At the r²SCAN level, orthorhombic NH4RbSO4 [Pnma, No. 62] shows a conventional cell volume of 493.2 Å³, a number of atoms in the cell of 44 and a volume per atom of 11.21 Å³.

At the r²SCAN level, LaAg$_{8}$Ga$_{4}$ [I4/mmm, No. 139] shows a cell volume (26 atoms) of 471.6 Å³ and a volume per atom of 18.14 Å³.

According to PET-MAD-S 1.6 (machine-learned potential), Ga$_{5}$P$_{3}$AsSb [R3m, No. 160] has a cell volume V (hexagonal axes) of 669.8 Å³, a number of formula units Z of 3 and a volume per atom of 22.33 Å³.

According to r²SCAN+rVV10, W$_{2}$NbCrN$_{4}$ [P3m1, No. 156] has a unit cell volume of 155.9 Å³ and a number of formula units Z of 2.

At the r²SCAN level, Y$_{5}$RuPd$_{2}$ [Pbam, No. 55] shows a volume of the unit cell of 395.7 Å³ and a number of atoms in the cell of 16.

At the r²SCAN level, YGe$_{2}$ [Cmcm, No. 63] shows a unit-cell volume of 258.0 Å³ and a number of formula units Z of 4.

At the r²SCAN level, PdAu$_{2}$ [Fmmm, No. 69] shows a volume of the conventional unit cell (12 atoms) of 200.0 Å³.

At the HSE level, Ag$_{4}$Zn$_{4}$Al$_{3}$GaTe$_{12}$ [P1, No. 1] shows a unit-cell volume of 726.5 Å³ and a number of atoms in the cell of 24.

At the HISS level, Nb$_{3}$Ni [Pm-3n, No. 223] shows a cell volume V (Z = 2) of 128.7 Å³ and a volume per atom of 16.08 Å³.

At the HSE level, Rb2PbF2I4 [I4/mmm] shows a cell volume V of 712.5 Å³ and a number of atoms in the cell of 18.

According to r²SCAN, LaIn$_{3}$ [Pm-3m, No. 221] has a conventional cell volume of 108.3 Å³, a number of atoms in the cell of 4 and a volume per atom of 27.06 Å³.

According to r²SCAN, CsVN$_{2}$ [Fd-3m, No. 227] has a volume of the conventional unit cell of 575.0 Å³, a number of formula units Z of 8 and a volume per atom of 17.97 Å³.

According to DFT-LDA, Nb$_{3}$ZrN$_{4}$ [C2/m, No. 12] has a cell volume V of 171.8 Å³ and a number of atoms in the cell of 16.

At the r²SCAN level, Sc2Ni3Ge5 [Cmc21] shows a volume of the unit cell (Z = 4) of 604.8 Å³ and a volume per atom of 15.12 Å³.

At the r²SCAN level, RhTe2 [Pa-3] shows a conventional cell volume (12 atoms) of 274.6 Å³ and a volume per atom of 22.88 Å³.

According to PET-OMAD-S (machine-learned potential), Mg$_{4}$ZnS$_{3}$Se$_{2}$ [Cm, No. 8] has a volume of the conventional unit cell (20 atoms) of 463.1 Å³.

According to r²SCAN, ordered In$_{0.5}$Al$_{0.5}$N [P3m1, No. 156] has a conventional cell volume of 51.74 Å³ and a number of atoms in the cell of 4.

According to rev-vdW-DF2, Sn4Pb4C5Ge3 [P3m1] has a unit cell volume (16 atoms) of 349.2 Å³ and a volume per atom of 21.83 Å³.

According to GGA-PBEsol, CuAgGaBO4 [I-4] has a unit cell volume (16 atoms) of 165.1 Å³ and a volume per atom of 10.32 Å³.

According to rVV10, GeTe [R-3m, No. 166] has a unit cell volume (hexagonal axes) of 360.7 Å³, a number of atoms in the cell of 12 and a volume per atom of 30.06 Å³.

According to GGA-PBEsol, YInN$_{2}$ [I4$_{1}$/amd, No. 141] has a cell volume V (Z = 4) of 216.1 Å³.

According to vdW-DF-cx, FeB-type ZrSi has a conventional cell volume of 140.1 Å³ and a number of formula units Z of 4.

At the GGA-PBEsol level, SrCuGe [P2$_{1}$3, No. 198] shows a volume of the conventional unit cell of 271.2 Å³, a number of formula units Z of 4 and a volume per atom of 22.60 Å³.

At the rVV10 level, NaBe$_{4}$P$_{3}$ [R-3m, No. 166] shows a unit cell volume (hexagonal axes, Z = 3) of 348.7 Å³.

According to r²SCAN+SOC, Sc2Pd2HgAu [Amm2] has a volume of the conventional unit cell (Z = 2) of 214.6 Å³.

According to HSE, Be5(SO4)3Cl4 [P-4] has a conventional cell volume (Z = 1) of 333.6 Å³ and a volume per atom of 13.90 Å³.

At the GGA-PBEsol level, RbSrCl2Br [P4/mbm] shows a conventional cell volume of 342.4 Å³ and a number of atoms in the cell of 10.

According to r²SCAN+rVV10, K$_{4}$Na$_{2}$TeO$_{6}$ [P2$_{1}$/c, No. 14] has a cell volume (Z = 2) of 392.1 Å³ and a volume per atom of 15.08 Å³.

According to GGA-PBEsol, RhAgCu$_{5}$Ta [P4/mmm, No. 123] (remark: doubtful: the cells may differ in a second way, such as a distortion that only some of them made, so their differences needn't come from the stated change) has a volume of the conventional unit cell (8 atoms) of 105.8 Å³ and a volume per atom of 13.23 Å³.

According to EAM (force field), Ti$_{2}$FeCu$_{9}$ [P4/mmm, No. 123] has a unit cell volume of 154.1 Å³ and a number of formula units Z of 1.

According to HSE, Mg$_{2}$CdZnTe$_{4}$ [R3m, No. 160] has a conventional cell volume (hexagonal axes, 24 atoms) of 790.5 Å³ and a volume per atom of 32.94 Å³.

At the r²SCAN level, CoNiAs2 [Pmma] shows a unit-cell volume of 110.5 Å³ and a number of atoms in the cell of 8.